First-principles data

| crystal | space group | functional | remark | result |
|---|---|---|---|---|
| P6222 NbSi2(10-10) on Fm-3m K2PtCl6(110) | - | r2SCAN+rVV10 | this method failed a lab check: work of separation | work of separation 1.46 J/m² |
| HfZr2 | Cmcm | DFT-r2SCAN | - | hyperbolic bandwidth 0.00 eV; absorptive part ε_2 of the interband dielectric function averaged from 800 to 2500 nm 41 |
| Sr3La | #194 | DFT-r2SCAN | - | strontium site moment 0.11 μ_B; lanthanum site moment 0.50 μ_B |
| Zr3NbO | Pm-3m | DFT-r2SCAN | - | bulk modulus 150 GPa |